According to r²SCAN+U shifted to the HSE06 gap, Mg₂MnSbO₆ [P2₁/m, no. 11] has a calculated onset above band gap of 0.54 eV, an onset of direct absorption at 10 per μm of 3.96 eV, a direct absorption at 589 nm of 0.00 per μm and an efficiency of an ideal solar cell 0.5 μm thick by direct absorption of 3.4 %.